crystal  space group  theory  remark  zone-center LO phonon frequency [cm-1]
perovskite KCuF3  I4/mcm  HSE06+D3  the highest of several in any direction  565